Crystal  Space group  Functional  Result
rhombohedral LuAlB2O6  R-3  r2SCAN meta-GGA  unit cell volume (hexagonal axes, Z = 3) 285.1 Å³; volume per atom 9.504 Å³
monoclinic Rb4Ra2SnAs4  Cc  r2SCAN+rVV10  unit cell volume (Z = 4) 1666 Å³